Computed values

DFT (r2SCAN) run on fcc Au finished: unit cell volume (4 atoms) = 70.30 Å³, volume per atom = 17.57 Å³
r²SCAN+rVV10 run on CsAgMg2Te3 (P4_2/mmc) finished: unit cell volume (Z = 2) = 497.8 Å³, volume per atom = 35.56 Å³
DFT (LDA) run on Cu2ZnSnS4 (Ama2) finished: unit cell volume (32 atoms) = 616.3 Å³
GFN1-xTB (tight binding) run on Ge7Sn (P3m1) finished: unit cell volume = 201.7 Å³, number of formula units Z = 1
r²SCAN+U run on NiMn2TiO6 (R-3) finished: unit cell volume (hexagonal axes, 60 atoms) = 612.0 Å³
BEEF-vdW run on CoNi2Al8 (P-1) finished: unit cell volume (11 atoms) = 166.8 Å³
r²SCAN+rVV10 run on BiTeCl (P63mc) finished: unit cell volume (6 atoms) = 198.2 Å³, volume per atom = 33.03 Å³
DFT (r2SCAN) run on NiP2 (Pbca) finished: unit cell volume (Z = 12) = 490.3 Å³